First-principles data

Q: What does r²SCAN give for a (100)-oriented surface of tetragonal Ge2PdRuSr in I-4m2, #119 (4.2 Å thick film) (remark: doubtful)?
A: The near-Fermi-level density of states (DOS, window half-width ≈ 0.2 eV) is 0.548 states/eV per atom.

Task: estimate the r²SCAN result for MgRhTeO6 in P-31c.
Answer: bulk resistivity times mean free path along the axis where the product is largest 86.1 ×10⁻¹⁶ Ω m² and transport spin polarisation -100 %

Q: What does r2SCAN+U give for ZnMnSnF6 in P-31c?
A: The number of electrons in occupied 3d states per Zn atom is 10, the occupied Zn 3d band center relative to the valence band maximum is -5.00 eV, the number of electrons in occupied 3d states per Mn atom is 5.1, the occupied Mn 3d band center relative to the valence band maximum is -2.14 eV, the number of electrons in occupied 5s states per Sn atom is 1.9 and the occupied Sn 5s band center relative to the valence band maximum is -3.78 eV.

Task: estimate the PET-OMAD-S (machine-learned potential) result for tetragonal CaLaSe2 in P4/mmm, #123.
Answer: formation energy -1.94 eV/atom

Task: estimate the r²SCAN result for tetragonal CaCoGa5 in P4/mmm, #123.
Answer: bulk modulus K 78 GPa

Q: What does r²SCAN give for hexagonal AlFe3Sc2 in P63/mmc, #194?
A: The Sc 3d projected DOS at the Fermi level (states/eV per Sc atom) is 0.55, the Fe 3d projected DOS at the Fermi level (states/eV per Fe atom) is 0.57 and the Al 3p projected DOS at the Fermi level (states/eV per Al atom) is 0.49.

Q: What does r²SCAN give for Hf2Pb in I4/mcm?
A: The near-Fermi-level density of states (DOS, window half-width ≈ 0.4 eV) is 0.406 states/eV per atom.

Task: estimate the PBEsol+DMFT result for hexagonal Pd3V in P63/mmc, #194 (+1.5% biaxial strain parallel to (0001)).
Answer: largest screened d-shell local moment in the paramagnetic phase 1.431 Bohr magnetons, largest instantaneous d-shell magnetic moment 2.324 Bohr magnetons and mass enhancement m*/m 2.260

Task: estimate the r2SCAN shifted to the HSE06 gap result for monoclinic O12P4RbYb in P21/c, #14.
Answer: principal refractive index at 589 nm (57° from a) 1.55, refractive index (589 nm, 23° from c) 1.56 and refractive index nb at 589 nm 1.56

Q: What does r2SCAN+U give for Cs3UCl6 in P21/c?
A: The depth of the opposite-spin VBM below the overall VBM is 3.36 eV and the CBM offset between the two spin channels is 0.06 eV.

Task: estimate the r2SCAN with HSE06 band edges result for substitutional Be on the B site in monoclinic B3Ca5FO9 in Cm, #8 (Wyckoff position 4b at (0.42, 0.3, 0.05), most favourable chemical potential limit for the defect).
Answer: formation energy for EF in the middle of the band gap 0.04 eV

Q: What does HSE give for monoclinic KNiPaTe3 in P21/m, #11?
A: The magnitude of the largest Ni magnetic moment within atomic spheres is 0.88 Bohr magnetons and the magnitude of the largest Pa magnetic moment within atomic spheres is 0.73 Bohr magnetons.

Task: estimate the GW (G₀W₀@HSE06) result for hexagonal As2Si3 in P63/mmc, #194 (start: HSE06).
Answer: calculated band gap 2.12 eV

Task: estimate the r²SCAN result for tetragonal CHf2InTi in P4/mmm, #123.
Answer: C11 295 GPa, C12 66.4 GPa, C13 87.6 GPa, C33 274 GPa, C44 80.6 GPa and C66 65.9 GPa

Task: estimate the r²SCAN result for monoclinic Au2Mg2Y in P21/m, #11.
Answer: imaginary part of the dielectric constant due to interband transitions at 0.5 eV 118, imaginary part of the dielectric constant due to interband transitions at 0.75 eV 57, imaginary part of the dielectric constant due to interband transitions at 1 eV 33, imaginary part of the dielectric constant due to interband transitions at 1.25 eV 22, imaginary part of the dielectric constant due to interband transitions at 1.5 eV 18 and imaginary part of the dielectric constant due to interband transitions at 2 eV 13

Q: What does r2SCAN+rVV10 with HSE06 band edges give for a H interstitial defect in cubic Bi4Cu3La3 in I-43d, #220 (in the growth limit that most favours this defect) (remark: further charges may be stable)?
A: The E_form at the VBM (q = +1) is 1.02 eV, the E_form at the VBM (q = 0) is 1.52 eV and the E_form at the VBM (q = -1) is 2.00 eV.